First-principles data

## La2CdCuSi2 (P-6m2)
SCAN results
N(E) within ~0.2 eV of E_F: 0.704 states/eV per atom